We ran r²SCAN on gadolinium iridium oxide (Gd2IrO6) (space group P212121, #19) and found that its shear elastic modulus is 58.8 GPa, its E is 155 GPa, its lateral contraction ratio ν is 0.32, its crystal density is 8.30 g/cc, its bulk modulus B is 139 GPa and its elastic anisotropy (universal index) is 0.09.
When positive charge carriers (holes) in As2BaO6 (space group P-31m, #162) is calculated with HSE06 + SOC, the Seebeck coefficient at 300 K and a carrier concentration of 1e+18 cm⁻³ is 777 uV/K, the Seebeck coefficient at 300 K and a carrier concentration of 1e+19 cm⁻³ is 578 uV/K, the Seebeck coefficient at 300 K and a carrier concentration of 1e+20 cm⁻³ is 380 uV/K and the Seebeck coefficient at 300 K and a carrier concentration of 1e+21 cm⁻³ is 186 uV/K.
We ran HSE06 on ordered In0.2Al0.8As0.2Sb0.8 (space group R3m, #160) (on the lattice of InGa4AsSb4) and found that its calculated smallest direct gap is 0.569 eV.
When Sr3Ti2ZrO9 (space group P-3m1) is calculated with rigid-ion Morse (force field), the average volume per atom is 12.8 Å3/atom.
When SrRh2GeAs (space group I4mm) is calculated with r²SCAN, the avg. Im ε_inter for λ from 800 to 2500 nm is 22.
When negative charge carriers (e⁻) in AgSeSrTe2Y (space group Cmcm, #63) is calculated with r2SCAN + SOC (remark: The undoped crystal's own electrons and holes change the coefficient by 10 μV/K or more up to 10¹⁸ per cm³ at 900 K, and the second set's often at heavier doping and lower temperature too. Those values hang on the gap, and on giving electrons and holes the same relaxation time. r2SCAN usually makes a gap too narrow. HSE06 gives these bands a gap of 1.37 eV), the Seebeck coefficient at 900 K and a carrier concentration of 1e+18 cm⁻³ is -583 uV/K, the Seebeck coefficient at 900 K and a carrier concentration of 1e+19 cm⁻³ is -397 uV/K, the Seebeck coefficient at 900 K and a carrier concentration of 1e+20 cm⁻³ is -211 uV/K and the Seebeck coefficient at 900 K and a carrier concentration of 1e+21 cm⁻³ is -74 uV/K.
We ran r2SCAN+U on manganese fluoride (Mn2F5) (space group Cmmm, #65) and found that its ΔHf is -2.84 eV/atom.
We ran HSE06 on orthorhombic N4Zr3 and found that its ΔHf is -1.69 eV/atom.
When intermetallic Fe5Al6 (space group I4/mmm, #139) is calculated with r²SCAN, the root mean square Fermi velocity is 3.50 10⁵ m/s, the a-axis plasma frequency is 3.70 eV, the plasma frequency ωp along b is 3.70 eV and the ωp,c is 0.67 eV.
When K3LuSb2O6 (space group P-3m1) is calculated with r²SCAN, the avg. Bader vol. (K) is 19.1 Å³, the avg. Bader vol. (Lu) is 11.8 Å³, the avg. Bader vol. (Sb) is 26.0 Å³ and the avg. Bader vol. (O) is 16.4 Å³.
When C8H12O4S (space group P21) is calculated with r2SCAN+rVV10, the calculated smallest direct gap is 4.23 eV.
When a neutral vacant Al site (VAl) in lanthanum ruthenium aluminum boride (LaRu2Al2B) (space group P4/mmm, #123) (Al-rich) is calculated with r²SCAN, the E_f (unrelaxed) is 3.14 eV and the net moment change is 0.0 μB.
We ran r²SCAN on ordered LiI0.25Cl0.25Br0.5 (space group I-4, #82) and found that its crystal density is 2.838 g/cc, its average nearest-neighbor distance is 2.480 angstrom, its lattice parameter along the a axis is 5.919 angstrom, its cell parameter along the c axis is 11.69 angstrom, its average nearest-neighbor distance around Cl (CN = 4) is 2.403 angstrom and its average nearest-neighbor distance around I (CN = 4) is 2.736 angstrom.
We ran r²SCAN on rubidium potassium rhenium oxide (Rb4KReO6) (space group C2/m, #12) and found that its shortest Re–O distance is 1.89 angstrom, its shortest K–O distance is 2.61 angstrom and its shortest Rb–O distance is 2.72 angstrom.
When the YCuS2(100) (Pnma)/MgF2(110) (P42/mnm) heterojunction is calculated with r2SCAN+rVV10 with HSE06 band edges, the ΔEv (film relative to the substrate) is 5.31 eV and the ΔEc (film relative to the substrate) is -1.67 eV.
When the 121Sb Mössbauer effect in silver indium antimonide (Ag14InSb) (space group Amm2, #38) is calculated with r²SCAN, the Sb IS vs. InSb is -2.08 mm/s, the nuclear quadrupole coupling constant of antimony is 1.19 mm/s, the electric field gradient (EFG) Vzz at antimony nuclei is -2.71 ×10²¹ V/m² and the EFG asymmetry (Sb) is 0.78.
We ran r2SCAN+rVV10 with HSE06 band edges on Hg vacancy in Ag2HgI4 (space group P-42m) (in equilibrium with the phases into which the crystal would decompose) (remark: further charges may be stable) and found that its formation energy (charge 0, Fermi level at VBM) is 1.99 eV, its formation energy (charge -1, Fermi level at VBM) is 2.27 eV and its formation energy (charge -2, Fermi level at VBM) is 3.58 eV.
When niobium nickel telluride (NbNi6Te2) (space group I4mm, #107) is calculated with r²SCAN, the reflectivity at 450 nm is 54 %, the reflectivity at 550 nm is 56 %, the reflectivity at 633 nm is 59 % and the reflectivity at 650 nm is 58 %.
We ran r²SCAN on Al3AsSb2 (space group P-4m2, #115) (remark: without LO-TO splitting) and found that its highest-frequency Γ mode without LO–TO splitting is 357 1/cm.
We ran PET-MAD-S 1.6 (machine-learned potential) on intermetallic TaV5W2 (space group I4/mmm, #139) and found that its ΔHf is -0.07 eV/atom.
When B2CdCu2O6 (space group P21/c, #14) is calculated with r2SCAN shifted to the HSE06 gap, the zero-frequency electronic refractive index is 1.84, the high-frequency dielectric constant is 3.38, the refractive index at 589 nm is 1.88, the long-wavelength Δn is 0.232, the birefringence at 589 nm is 0.266 and the Abbe number is 24.
We ran r²SCAN on manganese palladium silicide (MnPd5Si) (space group P4/mmm, #123) and found that its bulk elastic modulus is 166 GPa.
We ran r²SCAN on magnesium iridium germanide (Mg8IrGe2) (space group C2/m, #12) and found that its calculated band-gap energy is 0.00 eV.
When sodium gold hydride (NaAuH3) (space group P-1, #2) is calculated with r2SCAN+rVV10 shifted to the HSE06 gap, the calculated absorption onset energy minus bandgap is 0.16 eV, the optical absorption edge at 10 μm⁻¹ (direct transitions only) is 2.78 eV, the direct-transition absorption coefficient α(589 nm) is 0.00 per μm and the ideal solar cell efficiency for a 0.5 μm thick absorber with direct absorption only is 8.0 %.
When intermetallic V6IrPd (space group Pm-3, #200) is calculated with r²SCAN, the shear elastic modulus is 108 GPa, the E is 280 GPa, the lateral contraction ratio ν is 0.30, the crystal density is 9.27 g/cc, the bulk modulus B is 234 GPa and the elastic anisotropy (universal index) is 0.29.
When Sr2PtAgIn4 (space group Amm2) is calculated with r²SCAN, the 11 component of the elastic stiffness tensor in Voigt notation is 78.6 GPa, the 12 component of the elastic stiffness tensor in Voigt notation is 51.7 GPa, the 13 component of the elastic stiffness tensor in Voigt notation is 24.2 GPa, the 22 component of the elastic stiffness tensor in Voigt notation is 102 GPa, the 23 component of the elastic stiffness tensor in Voigt notation is 40.7 GPa and the 33 component of the elastic stiffness tensor in Voigt notation is 65.6 GPa.
When B3Ba3FO9Zn2 (space group Pnma, #62) is calculated with r²SCAN, the energy spacing of the two uppermost valence bands is 0.00 eV.
We ran r2SCAN with HSE06 band edges on a Mo self-interstitial (Mo_i) in lanthanum molybdenum oxide (La6MoO12) (space group R-3, #148) (remark: further charges may be stable) and found that its number of unpaired electrons in the +6 charge state is 0.00, its number of unpaired electrons in the +5 charge state is 1, its number of unpaired electrons in the +3 charge state is 1 and its number of unpaired electrons in the +2 charge state is 2.
We ran HSE06 on Ca2PtAlO6 (space group P21/c) and found that its calculated Eg (with SOC) is 0.00 eV.
When ordered CsBr0.75I0.25 (space group Cmmm, #65) is calculated with HSE06, the calculated smallest direct gap is 4.996 eV.
We ran r²SCAN on intermetallic VFeNi2 (space group P4/mmm, #123) (+1% biaxial strain in the (001) plane, other dimensions held) (remark: doubtful) and found that its near-Fermi-level density of states (DOS, window half-width ≈ 0.2 eV) is 0.658 states/eV per atom, its average Fermi velocity is 2.041 10⁵ m/s, its near-EF spin polarization is -89.95 % and its largest on-site spin moment is 2.742 μB.
When sodium cerium neptunium telluride (Na4CeNp3Te8) (space group R-3m, #166) is calculated with r2SCAN+rVV10, the atomization energy per atom is 4.12 eV/atom and the crystal density is 6.20 g/cc.